Formula, Space group, System, Method, Remark, Result, experiment
YInCu2O4, R-3m, 1 + 1 superlattice, PET-OMat-S (machine-learned potential), -, VRH shear modulus G 54.99 GPa; VRH-averaged elastic modulus E 142.7 GPa; single-crystal elastic constant C11 181.5 GPa; single-crystal elastic constant C12 54.16 GPa; single-crystal elastic constant C13 84.87 GPa; single-crystal elastic constant C33 285.8 GPa, -
wurtzite ZnO, P63mc, -, LDA, -, VRH shear modulus G 40.27 GPa; VRH-averaged elastic modulus E 111.3 GPa; single-crystal elastic constant C11 214.3 GPa; single-crystal elastic constant C12 136.3 GPa; single-crystal elastic constant C13 121.9 GPa; single-crystal elastic constant C33 233.4 GPa, "shear modulus = 45 GPa (hexagonal, polycrystal, 293 K), Young's modulus = 127 GPa (ceramic, 298 K, extrapolated to zero porosity), C11 = 210 GPa (single crystal), C12 = 121 GPa (wurtzite), C13 = 104.2 GPa (wurtzite), C33 = 210.9 GPa (single crystal)"
B7P3As2Sb2, R3m, -, PET-MAD-S 1.6 (machine-learned potential), -, VRH shear modulus G 116.3 GPa; VRH-averaged elastic modulus E 271.8 GPa; single-crystal elastic constant C11 301.0 GPa; single-crystal elastic constant C12 60.86 GPa; single-crystal elastic constant C13 40.94 GPa; single-crystal elastic constant C33 341.8 GPa, -
tetragonal Mo2CrTa3, "P4/mmm, #123", -, PET-OMat-S (machine-learned potential), -, VRH shear modulus G 58.16 GPa; VRH-averaged elastic modulus E 160.2 GPa; single-crystal elastic constant C11 337.8 GPa; single-crystal elastic constant C12 154.4 GPa; single-crystal elastic constant C13 159.6 GPa; single-crystal elastic constant C33 340.9 GPa, -
trigonal Cd2Ag2Ba3As4, "P-3m1, #164", -, MACE-MPA-0 (machine-learned potential), -, VRH shear modulus G 26.73 GPa; VRH-averaged elastic modulus E 67.03 GPa; single-crystal elastic constant C11 93.82 GPa; single-crystal elastic constant C12 30.59 GPa; single-crystal elastic constant C13 25.26 GPa; single-crystal elastic constant C33 65.90 GPa, -
orthorhombic W2S2TeSe, "Imm2, #44", -, PET-MAD-S 1.6 (machine-learned potential), -, VRH shear modulus G 23.02 GPa; VRH-averaged elastic modulus E 61.74 GPa; Poisson's ratio (Voigt–Reuss–Hill average) 0.341; polycrystalline longitudinal sound velocity 3.365 km s⁻¹; transverse acoustic velocity vT in polycrystalline form 1.652 km s⁻¹; θD from elastic constants 200.3 K, -
monoclinic MnBaAs2O8, "C2/m, #12", -, PET-OMat-S (machine-learned potential), not the ground state, VRH shear modulus G 37.04 GPa; VRH-averaged elastic modulus E 91.13 GPa; Poisson's ratio (Voigt–Reuss–Hill average) 0.230; polycrystalline longitudinal sound velocity 4.906 km s⁻¹; transverse acoustic velocity vT in polycrystalline form 2.905 km s⁻¹; θD from elastic constants 390.0 K, -
cubic Al4RuCo7Ta4, "P-43m, #215", -, PET-OMat-S (machine-learned potential), -, VRH shear modulus G 81.90 GPa; VRH-averaged elastic modulus E 216.5 GPa; Γ-point frequency of the computational cell's topmost phonon branch 351.6 1/cm; mixing enthalpy with respect to Fm-3m TaCo2Al and Fm-3m TaRu2Al 17.25 meV/atom; Poisson's ratio (Voigt–Reuss–Hill average) 0.322; polycrystalline longitudinal sound velocity 5.459 km s⁻¹, -
tetragonal TaHfSc2O, "P4/mmm, #123", -, CHGNet 0.3.0 (machine-learned potential), -, VRH shear modulus G 26.73 GPa; VRH-averaged elastic modulus E 72.41 GPa; single-crystal elastic constant C11 121.2 GPa; single-crystal elastic constant C12 64.93 GPa; single-crystal elastic constant C13 70.11 GPa; single-crystal elastic constant C33 98.08 GPa, -
TiTaNb3, Fmm2, -, MACE-MPA-0 (machine-learned potential), -, VRH shear modulus G 16.09 GPa; VRH-averaged elastic modulus E 46.60 GPa; Poisson's ratio (Voigt–Reuss–Hill average) 0.448; polycrystalline longitudinal sound velocity 4.262 km s⁻¹; transverse acoustic velocity vT in polycrystalline form 1.312 km s⁻¹; θD from elastic constants 169.7 K, -
BaPbHgO2Cl2, Cm, on the lattice of BaPbHgO2Br2, r2SCAN, -, VRH shear modulus G 10.37 GPa; VRH-averaged elastic modulus E 26.52 GPa; Poisson's ratio (Voigt–Reuss–Hill average) 0.278; polycrystalline longitudinal sound velocity 2.355 km s⁻¹; transverse acoustic velocity vT in polycrystalline form 1.306 km s⁻¹, -
monoclinic In3Cd2ZnP3Se3, "Cm, #8", -, r2SCAN, -, VRH shear modulus G 26.55 GPa; VRH-averaged elastic modulus E 69.74 GPa; Γ-point frequency of the computational cell's topmost phonon branch 347.6 1/cm; Poisson's ratio (Voigt–Reuss–Hill average) 0.313; polycrystalline longitudinal sound velocity 4.370 km s⁻¹; transverse acoustic velocity vT in polycrystalline form 2.278 km s⁻¹, -
tetragonal MgCaSe2, "P4/mmm, #123", -, PET-OMAD-S+D3(BJ) (machine-learned potential), -, VRH shear modulus G 39.74 GPa; VRH-averaged elastic modulus E 98.39 GPa; single-crystal elastic constant C11 113.6 GPa; single-crystal elastic constant C12 51.59 GPa; single-crystal elastic constant C13 22.49 GPa; single-crystal elastic constant C33 142.6 GPa, -
orthorhombic Zn2SrO3, "Immm, #71", -, MACE-MPA-0 (machine-learned potential), -, VRH shear modulus G 56.24 GPa; VRH-averaged elastic modulus E 145.8 GPa; Poisson's ratio (Voigt–Reuss–Hill average) 0.296; polycrystalline longitudinal sound velocity 5.816 km s⁻¹; transverse acoustic velocity vT in polycrystalline form 3.132 km s⁻¹; θD from elastic constants 444.3 K, -
Fe2NiGa, P4/mmm, -, PET-OMat-S (machine-learned potential), -, VRH shear modulus G 56.16 GPa; VRH-averaged elastic modulus E 149.0 GPa; single-crystal elastic constant C11 171.6 GPa; single-crystal elastic constant C12 151.4 GPa; single-crystal elastic constant C13 103.0 GPa; single-crystal elastic constant C33 232.6 GPa, -
tetragonal In6ZnBa, "P4/mmm, #123", -, PET-MAD-S 1.6 (machine-learned potential), -, VRH shear modulus G 20.76 GPa; VRH-averaged elastic modulus E 53.68 GPa; single-crystal elastic constant C11 60.18 GPa; single-crystal elastic constant C12 33.39 GPa; single-crystal elastic constant C13 28.19 GPa; single-crystal elastic constant C33 92.77 GPa, -